DFT results

Within r2SCAN, TbNi2Sb2 (space group P4/nmm) is found to have an electrons per atom (filled shells, Tb 5d) of 2.3, a band centre from the Fermi level (filled shells, Tb 5d) of -2.78 eV, an electrons per atom (filled shells, Ni 3d) of 9.0, a band centre from the Fermi level (filled shells, Ni 3d) of -2.09 eV, an electrons per atom (filled shells, Sb 5s) of 1.6 and a band centre from the Fermi level (filled shells, Sb 5s) of -10.32 eV.
Within r2SCAN, Mg4CdS5 (space group I-4m2) is found to have an electron Frohlich coupling of 0.908, an electron polaron binding of 44 meV, an electron polaron mass of 0.34 m_e, a hole Frohlich coupling of 2.60, a hole polaron binding of 129 meV and a mean longitudinal polar phonon of 47 meV.